DFT results

HSE06 predicts that Al₃GaPAsSb₂ (Amm2) has a unit cell volume of 404.4 Å³, a number of atoms in the cell of 16 and a volume per atom of 25.27 Å³.
PET-MAD-S 1.6 (machine-learned potential) predicts that SrPd₂AsP (I4mm) has a unit cell volume (Z = 2) of 188.1 Å³.
PBEsol gives InGa₅BP₇ (R3m) a cell volume V (hexagonal axes, Z = 3) of 822.8 Å³ and a volume per atom of 19.59 Å³.
r²SCAN+rVV10 predicts that Sr₁₀Sb₄O₃ (I4/mmm) has a unit-cell volume (Z = 2) of 949.6 Å³ and a volume per atom of 27.93 Å³.